{"formula": "Aurivillius-phase calcium bismuth tantalate", "sg": "Cmc21", "case": "self-trapped hole polaron", "xc": "r2SCAN", "trapping energy [eV]": 0.53, "level above valence band [eV]": 1.34, "distortion energy [eV]": 0.81, "hopping barrier [eV]": 0.16}
{"formula": "DyScSb", "sg": "P4/nmm", "xc": "r2SCAN", "remark": "4f moments left out; the magnetic order is undecided", "magnetic moment [μB/atom]": 0.11}
{"formula": "Ag3Mg2SbO6", "sg": "P3112", "xc": "r2SCAN", "formation energy [eV/atom]": -1.62}
{"formula": "Fe2PdS4", "sg": "Cmm2", "xc": "r²SCAN+rVV10", "magnetic moment [μB/atom]": 0.29}
{"formula": "Ta2Ni3S8", "sg": "Pbam", "case": "vacant tantalum site (VTa)", "xc": "r²SCAN with HSE06 band edges", "remark": "further charges may be stable", "transition level above valence band (+1/0) [eV]": 0.32, "transition level below conduction band (+1/0) [eV]": 0.77, "transition level above valence band (0/-1) [eV]": 0.83, "transition level below conduction band (0/-1) [eV]": 0.26}
{"formula": "Nb6CS2", "sg": "P21/c", "xc": "r2SCAN", "unscreened plasma energy of free electrons [eV]": 2.52, "least unscreened plasma energy over polarisations [eV]": 2.24, "lowest plasmon [eV]": 21.90, "plasmonic quality −ε1/ε2 at 633 nm": 0.01, "sunlight absorbed by an opaque piece [%]": 39, "daylight through a 10 nm film [%]": 18}
{"formula": "KCaP", "sg": "P4/nmm", "xc": "HSE06", "computed least direct gap [eV]": 2.68, "computed band gap with spin-orbit coupling [eV]": 2.47}
{"formula": "CdAl4Sb4S", "sg": "R3m", "case": "magnesium at the aluminum position (MgAl), site 3a at 0 0 0.39, in the growth that favours it most", "xc": "r²SCAN+rVV10 with HSE06 band edges", "remark": "further charges may be stable", "formation energy with Fermi level in mid gap [eV]": 1.31}
{"formula": "Sc2Fe2C3", "sg": "C2/m", "xc": "r2SCAN", "plasma frequency [eV]": 1.38, "rms Fermi velocity [×10⁵ m/s]": 1.93, "resistivity times mean free path [×10⁻¹⁶ Ω m²]": 53.9, "lowest plasma frequency [eV]": 1.13, "highest plasma frequency [eV]": 1.51, "resistivity times mean free path along best axis [×10⁻¹⁶ Ω m²]": 44.4}
{"formula": "ZnSiP", "sg": "C2/m", "xc": "r2SCAN", "electron mass (along b) [m_e]": 0.14, "electron mass (at 8° from c) [m_e]": 0.64, "electron mass (at 8° from the normal to the bc plane) [m_e]": 0.90}
{"formula": "VS3", "sg": "P21/m", "xc": "r²SCAN+rVV10", "computed least direct gap [eV]": 0.77}
{"formula": "Sr2IrSn6", "sg": "Amm2", "case": "Sn-119 Moessbauer spectrometry", "xc": "r2SCAN", "mean isomer shift against CaSnO3 or SnO2 [mm/s]": 2.12}